Computed values

crystal & symmetry & method & result \\
\hline
cubic Y$_{4}$CrGa$_{12}$ & Im$\bar{3}$m & r2SCAN & closest Cr–Ga contact distance 2.59 Å; smallest gallium–gallium separation d$_{min}$ 2.75 Å; closest Y–Ga contact distance 3.04 Å \\
monoclinic Rb$_{5}$UO$_{5}$ & C2/m & r2SCAN+U & closest U–O contact distance 2.03 Å; closest Rb–O contact distance 2.79 Å \\